DFT results

r²SCAN gives a (010) slab of copper silicide Cu3Si in Pmmn (terminated by CuSi over 2 Cu) a work function Φ of 4.50 eV.
r²SCAN gives the (001) surface of Gd3Zn11 in Immm (ending in Gd over 2 Zn) a work function Φ of 3.31 eV.
HSE06 predicts that a (110) slab of Y-Cu-Zn compound Y3Cu2Zn4 in C2/m (7.9 Å thick film) has a work function Φ of 3.56 eV.
r²SCAN predicts that a (100) slab of Ca-Pd-Sn compound CaPd2Sn in Pmmn (11.4 Å thick film) has a work function Φ of 3.61 eV.